Calculated properties

formula, symmetry, case, method, remark, magnetic moment [μB per atom]
Li2PbRuF8, C2/m, -, DFT (r2SCAN), -, 0.0
Mg2Zr3N5, Immm, -, DFT-PBEsol, -, 0.0
SrCu2O3, I41/amd, -, DFT (r2SCAN), -, 0.0
Cu4OI2, P222, -, r2SCAN+rVV10, -, 0.0
NaUI4, C2/m, -, r2SCAN+rVV10, -, 0.5
Na2FeO3, P-1, -, r2SCAN+U, -, 0.0
Hf6MnAs2, P-62m, -, hybrid DFT (HSE06), doubtful, 0.4
BaSr3Ni2O8, Amm2, -, DFT-PBEsol, -, 0.1
Ca5Co2N6, C2/c, -, DFT (r2SCAN), -, 0.0
Mn3Fe3Ga2, P-4m2, -, DFT (r2SCAN), -, 0.9
La2SbH3, P-3m1, -, HSEsol, -, 0.0
Ni8Zn, I4/mmm, -, DFT (r2SCAN), -, 0.5
BaWO3F2, Pmmn, -, hybrid DFT (HSE06), -, 0.0
AuCuFe2O4, P-6m2, at the lattice parameters of AgCuFe2O4, DFT (r2SCAN), "doubtful: a control may not isolate what it is meant to, or may not be quite as described", 1.2
VFe4Al3, P4/mmm, -, DFT (r2SCAN), -, 0.0
Tl2UPuBr8, P2/m, -, r2SCAN+U, -, 0.0